Calculated properties

Cs3(OH)3·2H2O in Amm2; HSE; calculated smallest valence-to-conduction band separation at the same k-point: 5.83 eV
Tl$_5$Pd$_2$F$_{13}$ in I4/mmm; HSE; calculated smallest valence-to-conduction band separation at the same k-point: 2.50 eV
MoPO4 in Pnma; r2SCAN+U; calculated smallest valence-to-conduction band separation at the same k-point: 3.79 eV
PtTeS in P6$_3$/mmc; HSE; calculated smallest valence-to-conduction band separation at the same k-point: 1.11 eV
Ba$_3$GeTeS$_4$ in Pnma; HSEsol; calculated smallest valence-to-conduction band separation at the same k-point: 3.18 eV; calculated electronic band gap E$_g$ with SOC included: 2.99 eV; crystallographic density D$_x$: 4.59 g/cm^3; formation energy ΔE$_{cp}$ relative to the most competing phases: 26 meV atom⁻¹; vs experimental value: band gap = 2.5 eV (orthorhombic)
tetragonal RbCrF$_3$ perovskite; r2SCAN+U; calculated smallest valence-to-conduction band separation at the same k-point: 2.15 eV
LiScZrO$_4$ in Pmc2$_1$; r²SCAN; calculated smallest valence-to-conduction band separation at the same k-point: 4.53 eV
BaHI in P-6m2; HSE; calculated smallest valence-to-conduction band separation at the same k-point: 4.63 eV